{"formula": "Zn2InPN4", "sg": "#31", "xc": "r2SCAN", "switching barrier upper bound [meV/atom]": 383, "ideal switching field upper bound [MV/cm]": 62.3, "non-polar reference's energy above the crystal [meV/atom]": 383}